Computed values

Task: estimate the DFT-PBE result for rhombohedral BaTiO3 (uniaxial strain ∥ [0001]: +3%).
Answer: energy relative to the unstrained cell 6.701 meV/atom and uniaxial stress, positive in tension 5.085 GPa